* TiSi2 (111) (C49 type) with a Ru (0001) overlayer: r²SCAN+rVV10 (remark: this method failed its lab check) interfacial work of separation 4.51 J/m², effective work of adhesion min(W_sep, 2γ_metal) 4.51 J/m², angle of contact 67 °
* 6H SiC(0001)B on P42/nmc ZrO2(101): r²SCAN+rVV10 interfacial work of separation 2.62 J/m², closest atomic contact across the interface 1.74 angstrom, interface dipole 1.73 eV
* P-6m2 TaN(10-11) on P-3m1 Ag2BaS2(0001): r²SCAN+rVV10 (remark: this method failed a lab check: work of separation) interfacial work of separation 2.42 J/m²
* bilayer SbAsO3: r²SCAN+rVV10 work of adhesion 0.370 J/m², interlayer shear stiffness 34.9 GPa/nm, interlayer gap d_gap (nucleus to nucleus) 2.40 angstrom
* tetragonal TeO2 (110)/tetragonal RuIn3 (100) stack: r²SCAN+rVV10 interfacial work of separation 1.89 J/m², closest atomic contact across the interface 2.16 angstrom, interface dipole -1.11 eV
* cubic SrCl2 (111)/rhombohedral Ba3As2O8 (0001) stack: r²SCAN+rVV10 interfacial work of separation 0.189 J/m², closest atomic contact across the interface 3.33 angstrom, interface dipole 0.108 eV
* Cr(110) on N-ended TaN(10−12) (tungsten carbide structure): r²SCAN+rVV10 interfacial work of separation 3.33 J/m², effective work of adhesion min(W_sep, 2γ_metal) 3.33 J/m², angle of contact 86 °, interfacial spacing d 1.34 angstrom
* orthorhombic Rb2Se3 (110)/hexagonal AlN (10-10) stack: r²SCAN+rVV10 interfacial work of separation 0.532 J/m², closest atomic contact across the interface 2.47 angstrom, interface dipole -1.24 eV
* monoclinic Bi2In4S9 (001)/rhombohedral KLaO2 (10-14) stack: r²SCAN+rVV10 interfacial work of separation 0.734 J/m², closest atomic contact across the interface 2.25 angstrom, interface dipole 1.93 eV
* Fm-3m ZrC(100) on Fm-3m Cu(111), fit 2: r²SCAN+rVV10 interfacial work of separation 2.36 J/m², closest atomic contact across the interface 2.06 angstrom, contact potential -0.889 eV
* orthorhombic Bi2TeO5 (100)/tetragonal Ga2AsP (112) [zincblende (110)] stack, fit 2: r²SCAN+rVV10 interfacial work of separation 0.472 J/m², closest atomic contact across the interface 1.98 angstrom, interface dipole -1.21 eV
* P63/mmc Ti(0001) on Im-3m Cr(100), fit 2: r²SCAN+rVV10 interfacial work of separation 4.04 J/m², closest atomic contact across the interface 2.47 angstrom
* Be(0001) on KCl(110) (rock salt structure): r²SCAN+rVV10 (remark: this method failed a lab check: a work of adhesion's change between two substrates) interfacial work of separation 0.31 J/m², effective work of adhesion min(W_sep, 2γ_metal) 0.31 J/m², angle of contact 148 °
* rhombohedral CdCl2 (0001)/tetragonal Ga2Te5 (121) stack, fit 2: r²SCAN+rVV10 interfacial work of separation 0.191 J/m², closest atomic contact across the interface 3.57 angstrom, interface dipole -0.0563 eV
* I41/amd YSi2(001) on Fm-3m Cs2PtCl6(110): r²SCAN+rVV10 (remark: this method failed a lab check: work of separation) interfacial work of separation 0.300 J/m²
* tetragonal FePt (101)/orthorhombic Te2SO7 (110) stack: r²SCAN+rVV10 (remark: this method failed a lab check: work of separation) interfacial work of separation 1.10 J/m²